- Ba₂SiO₂S₂ in P2₁/m: r²SCAN electron mass 9° off the ab-plane normal 0.42 mₑ, electron effective mass m_e* at 9° from a 0.91 mₑ, electron effective mass m_e* along the b direction 1.4 mₑ
- K3Ra2AmO6 in C2/m: r²SCAN electron m* at 12° relative to [101] 3.3 mₑ, electron m* at 11° relative to [101̄] 4.4 mₑ, electron effective mass m_e* along the b direction 7.9 mₑ
- Nb₂O₂(Se₂O₅)(SeO₃)₂ in Pc: r²SCAN electron effective mass at 3° from the c axis 0.78 mₑ, electron effective mass m_e* along the b direction 5.5 mₑ, m_e* at 3° from the (100) plane normal 6.8 mₑ
- C₉H₆OS in Pc: r²SCAN+rVV10 electron effective mass at 2° from the c axis 3.9 mₑ, m_e* at 2° from the (100) plane normal 7.9 mₑ, electron effective mass m_e* along the b direction 8.3 mₑ